Simulation summary

| Compound | Symmetry | Method | Remark | Formation energy referenced to the Pmm2 phases of In₆PSb₅ and Al₆PSb₅ [meV atom⁻¹] |
|---|---|---|---|---|
| orthorhombic Al₄In₂PSb₅ | Aem2, #39 | HSE06 | doubtful: it includes the strain energy of another functional's geometry | 1.255 |